Computed values

[optPBE-vdW] In2 Nb3 Rh4 Ta1 [Amm2]: cell volume (20 atoms) = 347.2 Å³, volume per atom = 17.36 Å³
[HSE06] Sc1 V2 [P6/mmm]: cell volume (3 atoms) = 48.64 Å³, volume per atom = 16.21 Å³
[SevenNet-l3i5 (machine-learned potential)] Ga2 O6 Zn3 [Cm]: cell volume (Z = 2) = 254.5 Å³
[PBEsol] Ir8 Rh1 [I4/mmm]: cell volume = 252.3 Å³, number of atoms in the cell = 18
[r2SCAN] K4MgTe3O12 [R-3m]: cell volume (hexagonal axes, Z = 3) = 862.8 Å³
[r2SCAN] Fe1 Si1 Y1 [P4/nmm]: cell volume (Z = 2) = 110.9 Å³
[rigid-ion Morse (force field)] Ba2 O6 Sn1 Zr1 [P4/mmm]: cell volume (Z = 1) = 144.3 Å³
[r²SCAN+D3(BJ)] Mo1 S1 Se3 W1 [Pm]: cell volume = 238.4 Å³, number of formula units Z = 2
[PBE+U] Ag3 Fe3 Mn1 O8 [R-3m]: cell volume (hexagonal axes, 45 atoms) = 559.4 Å³
[MACE-MPA-0 (machine-learned potential)] Al1 As2 In2 N1 [P3m1]: cell volume (Z = 1) = 134.9 Å³
[r2SCAN] 3R-CuRhO2: cell volume (hexagonal axes, Z = 3) = 140.4 Å³, volume per atom = 11.70 Å³
[r2SCAN] Cs2Rb2(N3)3Cl [Pn-3]: cell volume (Z = 2) = 627.2 Å³
[PBE] K2NiF4-type Ba2RuO4 [I4/mmm]: cell volume = 218.6 Å³, number of formula units Z = 2
[PBEsol] C3 Nb4 Sn1 [P63/mmc]: cell volume = 211.5 Å³, number of formula units Z = 2
[PET-OMat-S (machine-learned potential)] As1 Cd1 N1 Si1 [I212121]: cell volume = 291.3 Å³, number of atoms in the cell = 16
[r²SCAN+rVV10] Br1 Cl1 P2 Sn2 [P21]: cell volume = 320.6 Å³, number of formula units Z = 2